Simulation summary

When antiperovskite Ca3GeN is calculated with DFT-r2SCAN, the principal plasma energy ratio ħω_p,mid/ħω_p,max is 1, the solar absorptance α_s (flat surface) is 68 %, the light transmittance τ_v of a layer of thickness 10 nm under daylight illumination is 81 %, the plasmonic figure of merit −ε′/ε″ at 633 nm is 0.00, the R at 633 nm is 11 % and the ΔR between polarizations at 633 nm is 0 points. We ran DFT-r2SCAN on ZrNi3Ga2 [P6_3/mmc] and found that its principal plasma energy ratio ħω_p,mid/ħω_p,max is 1, its solar absorptance α_s (flat surface) is 45 %, its light transmittance τ_v of a layer of thickness 200 nm under daylight illumination is 0.00 %, its plasmonic figure of merit −ε′/ε″ at 555 nm is 0.00, its R at 555 nm is 48 % and its ΔR between polarizations at 555 nm is 6 points. We ran DFT-r2SCAN on NiAl3 [Pnma] and found that its principal plasma energy ratio ħω_p,mid/ħω_p,max is 0.88, its solar absorptance α_s (flat surface) is 36 %, its light transmittance τ_v of a layer of thickness 10 nm under daylight illumination is 16 %, its plasmonic figure of merit −ε′/ε″ at 350 nm is 0.55, its R at 350 nm is 63 % and its ΔR between polarizations at 350 nm is 3 points. We ran DFT-r2SCAN on Sc4AsS3 [I4/mmm] and found that its principal plasma energy ratio ħω_p,mid/ħω_p,max is 1, its solar absorptance α_s (flat surface) is 42 %, its light transmittance τ_v of a layer of thickness 200 nm under daylight illumination is 3 %, its plasmonic figure of merit −ε′/ε″ at 555 nm is 0.00, its R at 555 nm is 11 % and its ΔR between polarizations at 555 nm is 0 points. When Ba2BiO [Fd-3m] is calculated with r2SCAN+rVV10, the principal plasma energy ratio ħω_p,mid/ħω_p,max is 1, the solar absorptance α_s (flat surface) is 66 %, the light transmittance τ_v of a layer of thickness 200 nm under daylight illumination is 4 %, the plasmonic figure of merit −ε′/ε″ at 555 nm is 0.00, the R at 555 nm is 13 % and the ΔR between polarizations at 555 nm is 0 points. We ran DFT-r2SCAN on CaLaFeVO6 [Pc] (remark: only rough, in a semimetal) and found that its principal plasma energy ratio ħω_p,mid/ħω_p,max is 0.92. We ran DFT-r2SCAN on TiVC2 [R-3m] and found that its principal plasma energy ratio ħω_p,mid/ħω_p,max is 0.96, its solar absorptance α_s (flat surface) is 48 %, its light transmittance τ_v of a layer of thickness 10 nm under daylight illumination is 23 %, its plasmonic figure of merit −ε′/ε″ at 633 nm is 0.00, its R at 633 nm is 44 % and its ΔR between polarizations at 633 nm is 2 points.